Simulation summary

formula, symmetry, functional, cell volume [Å³], number of formula units Z
HfNZr2, P6_3/mmc, HSEsol, 139.5, 2